{"compound": "Cd3HgS4", "space_group": "P-43m, #215", "method": "r2SCAN+rVV10", "unit cell volume [Å³]": 201.4, "number of formula units Z": 1}
{"compound": "SnInI2Br", "space_group": "Cm, #8", "method": "GGA-PBEsol", "unit-cell volume (Z = 4) [Å³]": 758.8, "volume per atom [Å³]": 37.94}
{"compound": "SnTi4Te8", "space_group": "F-43m, #216", "method": "GGA-PBEsol", "cell volume V (Z = 4) [Å³]": 1420}
{"compound": "TaMoTiSe6", "space_group": "P3m1, #156", "method": "rVV10", "unit cell volume [Å³]": 198.7, "number of atoms in the cell": 9}
{"compound": "RuCu3", "space_group": "Pm-3m, #221", "method": "PET-OMat-S (machine-learned potential)", "cell volume [Å³]": 50.08, "number of atoms in the cell": 4, "volume per atom [Å³]": 12.52}
{"compound": "ZnCdMg2Te4", "space_group": "P-4m2, #115", "method": "PBEsol+D3", "cell volume [Å³]": 249.4, "number of formula units Z": 1}
{"compound": "BeLiP", "space_group": "P4/nmm, #129", "method": "LAK", "unit-cell volume [Å³]": 78.72, "number of atoms in the cell": 6}
{"compound": "alpha-V2O5", "space_group": "Pmmn, #59", "method": "rVV10", "cell volume V (14 atoms) [Å³]": 180.3}
{"compound": "Nb3Ni2SbO12", "space_group": "Cmm2, #35", "method": "r2SCAN+U", "unit-cell volume [Å³]": 407.5, "number of atoms in the cell": 36, "volume per atom [Å³]": 11.32}
{"compound": "tetragonal VLaO4", "method": "PET-OMAD-S (machine-learned potential)", "unit cell volume (Z = 4) [Å³]": 371.1}
{"compound": "Cr4SiB4", "space_group": "Immm, #71", "method": "GGA-PBE", "volume of the conventional unit cell [Å³]": 156.1, "number of atoms in the cell": 18}
{"compound": "ScWN3", "space_group": "P21/m", "method": "PET-OMAD-S (machine-learned potential)", "volume of the conventional unit cell (Z = 2) [Å³]": 133.8}
{"compound": "wurtzite ZnSe", "method": "GGA-PBE", "unit cell volume [Å³]": 94.01, "number of formula units Z": 2}
{"compound": "fcc Ir", "method": "GGA-PBE", "volume of the conventional unit cell [Å³]": 57.79, "number of atoms in the cell": 4}
{"compound": "Cr16CoBeCd6S32", "space_group": "P3m1, #156", "method": "HSE", "volume of the conventional unit cell (56 atoms) [Å³]": 1054}
{"compound": "Ni4Rh", "space_group": "I4/mmm, #139", "method": "r2SCAN+rVV10", "cell volume V [Å³]": 112.1, "number of atoms in the cell": 10}